With r²SCAN+rVV10, we obtain for SnPuRbSe₃ (space group #11) a net magnetic moment μ of 0.8 μB/atom. Calculations on Ta on Cd's site in Ba3CdTa2O9 (space group P-3m1) with HSE06 (remark: further charges may be stable) yield a (2+/3+) defect level above the top of the valence band of 4.58 eV, a (2+/3+) defect level below the bottom of the conduction band of 0.51 eV, a (0/2+) defect level above the top of the valence band of 4.65 eV and a (0/2+) defect level below the bottom of the conduction band of 0.44 eV. With r²SCAN, we obtain for SnCuLaS₃ (space group #63) an energy above the convex hull of 112 meV/atom, a cohesion energy of 4.52 eV atom⁻¹, a volumetric mass density of 4.97 g/cm^3 and a SOC-corrected formation energy of -1.186 eV atom⁻¹. With HSE06 with spin–orbit coupling, we obtain for conduction-band electrons in bismuth metasilicate (Bi₂SiO₅) (space group #15) a maximum S²σ/τ at room temperature of 6.6 ×10¹⁰ W/(m K² s), a maximum S²σ/τ at 600 K of 9.1 ×10¹⁰ W/(m K² s) and a maximum S²σ/τ at 900 K of 10 ×10¹⁰ W/(m K² s). Calculations on MgPb₂Ba₃O₆ (space group #164) with r²SCAN shifted to the HSE06 gap yield a n⊥c (λ = 589 nm) of 2.27 and an index of refraction for c-polarized light (589 nm) of 2.25. With r²SCAN, we obtain for Sn₂Pd₉Ti (space group #123) an average interband ε₂ between 800 and 2500 nm of 48. With r²SCAN, we obtain for NbTi₃Cu₃O₁₂ (space group #148) a volume of 11 Å³ per atom. With r²SCAN+rVV10, we obtain for Al-Hf-Si-O glass (cation ratio Al:Hf:Si = 46:32:22) (remark: a learned potential made the glass; this method failed its lab check; its conductivities tend to be low) a thermal conductivity (Allen-Feldman, 300 K) of 0.819 W m⁻¹ K⁻¹ and a thermal diffusivity α at room temperature of 0.356 mm²/s.